TiHf₂Te₆ (No. 164) by BEEF-vdW → volume of the unit cell (Z = 1) 278.7 Å³
Y₂SSe₂ (No. 71) by r2SCAN → unit-cell volume (10 atoms) 279.0 Å³
Al₃InN₃Sb (No. 8) by HSE06 → cell volume V 257.2 Å³, number of atoms in the cell 16
Bi2Ga4O9 (Pbam) by r2SCAN → unit cell volume (30 atoms) 390.9 Å³, volume per atom 13.03 Å³
Ta₂TiO₃ (No. 123) by r2SCAN+U → conventional cell volume (Z = 1) 72.12 Å³, volume per atom 12.02 Å³
ZnAgCsTe₂ (No. 119) by PET-OMat-S+D3(BJ) (machine-learned potential) → unit cell volume (Z = 2) 309.1 Å³
VTiO₄ (No. 65) by r2SCAN+rVV10 → volume of the conventional unit cell 120.4 Å³, number of formula units Z 2, volume per atom 10.03 Å³
CaAu5 (P6/mmm) by r2SCAN → cell volume 123.8 Å³, number of atoms in the cell 6
SiO₂ (No. 180) by non-SCC DFTB (tight binding) → unit cell volume (Z = 3) 117.2 Å³, volume per atom 13.02 Å³
CuCs₃O₃ (No. 2) by r2SCAN → volume of the unit cell (14 atoms) 318.9 Å³, volume per atom 22.78 Å³
HfZrNiS4 (Cm) by PBEsol → unit-cell volume 257.5 Å³, number of formula units Z 2
Ga₂Al₂InAu₃Ca₂ (No. 24) by PET-OMat-S (machine-learned potential) → unit cell volume 853.9 Å³, number of formula units Z 4
Ca8MgN4 (I4/m) by r2SCAN → volume of the conventional unit cell 578.0 Å³, number of atoms in the cell 26
CsICl₂ (No. 166) by LDA → conventional cell volume (hexagonal axes, Z = 3) 374.6 Å³, volume per atom 31.22 Å³
TlAu₅ (No. 65) by PET-OMat-S (machine-learned potential) (remark: doubtful: it relaxed to a cell whose proportions differ from the given one's by over 8%) → unit cell volume (Z = 2) 232.2 Å³
Ga₅InP₆ (No. 157) by r2SCAN → unit cell volume (12 atoms) 253.1 Å³
MgBNi3 (Pm-3m) by revPBE → volume of the conventional unit cell 58.91 Å³, number of formula units Z 1
NiMnP (No. 189) by PBE → unit cell volume (9 atoms) 103.0 Å³
PbSr₅Te₆ (No. 162) by r2SCAN0 → unit cell volume (Z = 1) 449.4 Å³
BePtCe (No. 62) by r2SCAN → unit-cell volume 220.8 Å³, number of formula units Z 4
A15 Nb3Sn (Pm-3n) by PET-OMat-S (machine-learned potential) → volume of the unit cell 151.4 Å³, number of formula units Z 2
orthorhombic BaI₂ by r2SCAN+rVV10 → cell volume V (12 atoms) 500.9 Å³
MoNi₂O₆ (No. 147) by r2SCAN+U → unit cell volume (36 atoms) 469.4 Å³
Cu2GeSe3 (Cmc21) by r2SCAN → unit cell volume 517.4 Å³, number of atoms in the cell 24
cubic ZnS by PBE → unit-cell volume (8 atoms) 161.4 Å³
NiHf₂SiP (No. 194) by r2SCAN → unit cell volume (10 atoms) 160.8 Å³
Na3Y3Se5S (Cm) by r2SCAN → volume of the conventional unit cell (24 atoms) 602.5 Å³
Zn₁₀CuTlS₁₂ (No. 8) by r2SCANh → cell volume V 960.5 Å³, number of formula units Z 2
Au₃AgTa₆ (No. 38) by PET-OMat-S (machine-learned potential) → conventional cell volume (20 atoms) 357.1 Å³
SnZn₁₆Si₁₅N₃₂ (No. 1) by r2SCANh → unit cell volume 665.6 Å³, number of formula units Z 1
SnNiAgSc (No. 216) by PBEsol → volume of the conventional unit cell 268.3 Å³, number of atoms in the cell 16
Bi-II by r2SCAN+rVV10 → cell volume V (4 atoms) 132.8 Å³, volume per atom 33.21 Å³